Computed values

Task: estimate the GGA-PBEsol result for BaCaMo2O8 in No. 82.
Answer: cell volume V (24 atoms) 350.2 Å³ and volume per atom 14.59 Å³

Task: estimate the GGA-PBEsol result for In3NAs2 in P3m1.
Answer: cell volume V 141.8 Å³ and number of atoms in the cell 6